Calculated properties

| crystal | space group | case | method | result |
|---|---|---|---|---|
| Cu6 Ga1 Ge1 | #187 | - | r2SCAN | colour CIELAB (L*) 83; colour CIELAB (a*) -8; colour CIELAB (b*) 7; colour CIELAB (C*) 10 |
| O4 Te1 Zn1 | #13 | on the lattice of ZnWO4 | HISS | calculated band gap 4.17 eV |
| Fe2 Mn3 Nb1 O24 P6 | #1 | - | r2SCAN+U shifted to the HSE06 gap | calculated onset above band gap 0.65 eV; onset of direct absorption at 10 per μm 4.54 eV; direct absorption at 589 nm 0.13 per μm; efficiency of an ideal solar cell 0.5 μm thick by direct absorption 11.0 % |
| Cl7 Cs3 Sn2 | #139 | - | r2SCAN+rVV10 | field gradient Vzz (Sn) -0.63 ×10²¹ V/m²; field gradient's asymmetry (Sn) 0.00 |